Task: estimate the r2SCAN result for the (10-10) surface plane of C14 Al2Hf.
Answer: work function Φ 3.93 eV

Q: What does r2SCAN+D3(BJ) give for Y2TeH4 (space group R-3m)?
A: The frequency of the lowest Γ-point optical mode (negative values denote imaginary frequencies) is 110.4 1/cm, the average electronic part of the relative permittivity is 8.329 and the orientationally averaged refractive index in the long-wavelength limit is 2.886.

Task: estimate the PET-OMat-S (machine-learned potential) result for In2KCsO2 (space group Cm) (+2.4% shear strain between [001] and [010]).
Answer: frequency of the lowest Γ-point optical mode (negative values denote imaginary frequencies) 48.96 1/cm

Task: estimate the LDA result for the (100) surface plane of Cd2OSe (space group Cmc21) (9.3 Å film).
Answer: surface ionization potential 5.57 eV

Task: estimate the r2SCAN+U result for VScSbO6 (space group C2/c).
Answer: stiffness coefficient c44 93.9 GPa, stiffness coefficient c55 99.2 GPa, stiffness coefficient c66 102 GPa, stiffness coefficient c15 -9.9 GPa, stiffness coefficient c25 13.4 GPa and stiffness coefficient c35 5.4 GPa

Q: What does r2SCAN+rVV10 with HSE06 band edges give for P-31m InSiTe3(0001) on Immm Sr2PdO3(001)?
A: The VBO (InSiTe3 − Sr2PdO3) is 0.21 eV and the CBO (InSiTe3 − Sr2PdO3) is -0.95 eV.

Q: What does rVV10 give for Pt2Ti2S3Se5 (space group Pm) (remark: without LO-TO splitting)?
A: The maximum zone-center phonon frequency (no LO-TO splitting) is 312 1/cm.

Task: estimate the HSE06 + spin-orbit coupling result for hole carriers in MgNaSb (space group P4/nmm).
Answer: maximum power factor per unit relaxation time (PF/τ) at 300 K 12 ×10¹⁰ W/(m K² s), maximum power factor per unit relaxation time (PF/τ) at 600 K 37 ×10¹⁰ W/(m K² s) and maximum power factor per unit relaxation time (PF/τ) at 900 K 61 ×10¹⁰ W/(m K² s)

Task: estimate the r2SCAN result for Y2Gd2O4TeF2 (space group P21/c).
Answer: bulk modulus 88 GPa

Task: estimate the PBEsol+SOC result for A15 Mo3Ge (remark: doubtful).
Answer: density of states within about 0.2 eV of the Fermi energy 0.439 states/eV per atom

Task: estimate the HSE06 + spin-orbit coupling result for hole carriers in hexagonal GST-147.
Answer: Seebeck coefficient S at T = 300 K and doping concentration 1e+18 cm⁻³ 194 μV K⁻¹, Seebeck coefficient S at T = 300 K and doping concentration 1e+19 cm⁻³ 104 μV K⁻¹ and Seebeck coefficient S at T = 300 K and doping concentration 1e+20 cm⁻³ 102 μV K⁻¹

Task: estimate the PBEsol result for inverse perovskite InSc3N.
Answer: density of states within about 0.2 eV of the Fermi energy 0.461 states/eV per atom